Calculations on TiIr3Ga2 (P4/mmm) with DFT-r2SCAN yield an electron occupation of the 4p subshell per gallium atom of 2.2 and a DOS-weighted average of E − E_F over occupied Ga 4p states of -5.22 eV.

With DFT-HSE06, we obtain for PuAlBa2S5 (Cmc21) a theoretical energy gap of 1.9 eV.

Calculations on amorphous Si35Se65 with r2SCAN+rVV10 (remark: a learned potential made the glass) yield an average Se Born effective charge Z* of -1.11 e and an average Si Born effective charge Z* of 2.07 e.

Calculations on SrRhP2O8 (C2/m) with DFT-r2SCAN yield an average electron effective mass of 7.80 m₀.